Simulation summary

Crystal; Space group; Method; Remark; Ratio of bulk to shear moduli (K/G); Longitudinal wave velocity [km/s]; Transverse sound velocity [km/s]; Average speed of sound [km/s]; Debye characteristic temperature [K]; κL,min [W/m-K]; lab value
Na₃POS₃ (sodium trithiophosphate); Cmc2₁; r2SCAN; -; 2.04; 4.77; 2.60; 2.90; 317; 0.75; -
lanthanum magnesium zinc germanide LaMgZnGe₂; I4̄m2; r2SCAN; metallic, and in good metals electrons carry most of the heat; 1.95; 4.50; 2.48; 2.77; 298; 0.69; -
tantalum tungsten molybdenum boride TaW₂MoB₄; Pmm2; r2SCAN; metallic, and in good metals electrons carry most of the heat; 1.60; 6.74; 3.94; 4.36; 593; 1.7; -
calcium manganese oxide CaMnO₂; R3̄m; r2SCAN+U; -; 2.05; 7.24; 3.94; 4.39; 567; 1.6; -
K₂HfF₆ (potassium fluorohafnate); Fm3̄m; r2SCAN; -; 2.74; 2.58; 1.28; 1.43; 166; 0.43; -
Sc5MgAl4; P4/mmm; r2SCAN; metallic, and in good metals electrons carry most of the heat; 1.69; 6.67; 3.84; 4.26; 468; 1.1; -
EuGeNaO₄; Pnma; r2SCAN; -; 2.17; 5.26; 2.81; 3.14; 385; 1.0; -
hafnium zirconium palladium arsenide HfZr₂Pd₄As₄; Pm; r2SCAN; metallic, and in good metals electrons carry most of the heat; 2.41; 4.81; 2.49; 2.78; 315; 0.79; -
intermetallic Fe₃Ni₃Pt₂; Pmmm; r2SCAN; metallic, and in good metals electrons carry most of the heat; 2.23; 5.22; 2.77; 3.09; 397; 1.1; -
Cu₂SnS₃ (dicopper tin trisulfide); Fdd2; r2SCAN; -; 2.55; 4.90; 2.49; 2.79; 306; 0.75; "Cu2SnS3 (high-temperature cubic, F-43m): longitudinal speed of sound = 4.95 km/s (polycrystal, ultrasonic); Cu2SnS3 (phase not stated): Debye temperature = 214 K"
Ag2AuAl; P4/nmm; r2SCAN; metallic, and in good metals electrons carry most of the heat; 4.41; 3.67; 1.53; 1.73; 202; 0.57; -
Cu₂F₂Na₂O₇P₂; C2/c; r2SCAN; -; 1.92; 5.17; 2.86; 3.19; 420; 1.2; -